DFT results

We ran r2SCAN+rVV10 on NaZnAsS3 (space group P21/m) and found that its effective mass of electrons is 0.43 mₑ.

We ran r²SCAN on cubic PMW and found that its effective mass of electrons is 1.30 mₑ.

We ran r²SCAN on LiVOsSn (space group F-43m) and found that its effective mass of electrons is 0.70 mₑ.

We ran HSE on Sn2MgO3 (space group Pmn21) (+2% biaxial strain in the (001) plane) and found that its effective mass of electrons is 0.46 mₑ.

When chalcopyrite copper thiogallate (space group I-42d) (-0.75% uniaxial strain along [100]) is calculated with HSE, the effective mass of electrons is 0.20 mₑ. In experiments on unstrained CuGaS2 (I-42d), the electron mass is 0.13 m_e (phase-shift-difference).

When Mg(VO)2(PO4)2 (space group C2/m) is calculated with r2SCAN+U, the effective mass of electrons is 24.00 mₑ.

When K4TlF5 (space group Immm) is calculated with r²SCAN, the effective mass of electrons is 0.95 mₑ.

We ran r²SCAN on Mg7SiN6 (space group Ibam) and found that its effective mass of electrons is 0.29 mₑ.